Calculated properties

compound & space group & theory & remark & result \\
\hline
SmCdGa & P-62m & HSE06 & - & undoped Seebeck coefficient at 300 K -14 μV/K; undoped Seebeck coefficient at 600 K -23 μV/K; undoped Seebeck coefficient at 900 K -24 μV/K \\
Sn3SeS3 & P21/m & r2SCAN+SOC & The undoped crystal's own electrons and holes change the coefficient by 10 μV/K or more up to 10¹⁹ per cm³ at 300 K, up to 10²⁰ at 600 K and up to 10²⁰ at 900 K, and the second set's often at heavier doping and lower temperature too. Those values, of which some even have their sign reversed, hang on the overlap, and on giving electrons and holes the same relaxation time. r2SCAN can close a real gap. HSE06 gives these bands a gap of 0.20 eV & Seebeck coefficient along the most conductive principal axis at 300 K without doping 79 μV/K; Seebeck coefficient along the most conductive principal axis at 600 K without doping 94 μV/K; Seebeck coefficient along the most conductive principal axis at 900 K without doping 74 μV/K; Seebeck coeff. (intrinsic, 2nd most conductive direction, 300 K) 13 μV/K; Seebeck coeff. (intrinsic, 2nd most conductive direction, 600 K) -10 μV/K; Seebeck coeff. (intrinsic, 2nd most conductive direction, 900 K) -4 μV/K \\
Fe(C4H4N8)(SCN)2·2H2O & P-1 & r2SCAN+SOC & The undoped crystal's own electrons and holes change the coefficient by 10 μV/K or more up to 10¹⁹ per cm³ at 600 K and up to 10²⁰ at 900 K, and the second set's often at heavier doping and lower temperature too. Those values hang on the gap, and on giving electrons and holes the same relaxation time. r2SCAN usually makes a gap too narrow; The holes are so heavy that they may hop rather than move in bands, which the calculation assumes & Seebeck coefficient along the most conductive principal axis at 600 K without doping 286 μV/K; Seebeck coefficient along the most conductive principal axis at 900 K without doping 135 μV/K; Seebeck coeff. (intrinsic, 2nd most conductive direction, 600 K) -279 μV/K; Seebeck coeff. (intrinsic, 2nd most conductive direction, 900 K) -120 μV/K; undoped Seebeck coefficient along the third-best conducting direction at 600 K -330 μV/K; undoped Seebeck coefficient along the third-best conducting direction at 900 K -185 μV/K \\
Ba2Ca2As2O & I4/mmm & HSE06+SOC & - & Seebeck coefficient S_a of the undoped material at 600 K -91 μV/K; Seebeck coefficient S_a of the undoped material at 900 K -102 μV/K; undoped c-axis Seebeck coefficient at 600 K -232 μV/K; undoped c-axis Seebeck coefficient at 900 K -199 μV/K \\
cubic Ca2Sn & - & HSE06+SOC & - & undoped Seebeck coefficient at 600 K -599 μV/K; undoped Seebeck coefficient at 900 K -430 μV/K \\
Y4N2Se2S & C2/m & r2SCAN+SOC & - & Seebeck coefficient along the most conductive principal axis at 900 K without doping -672 μV/K; Seebeck coeff. (intrinsic, 2nd most conductive direction, 900 K) 1094 μV/K; undoped Seebeck coefficient along the third-best conducting direction at 900 K -581 μV/K \\
MgIn2SnAs4 & I-42m & HSE06+SOC & - & undoped Seebeck coefficient at 600 K -534 μV/K; undoped Seebeck coefficient at 900 K -342 μV/K \\
ordered YAgTe0.5Se1.5 & Cm & r2SCAN+SOC & - & undoped Seebeck coefficient at 600 K -13 μV/K; undoped Seebeck coefficient at 900 K -37 μV/K \\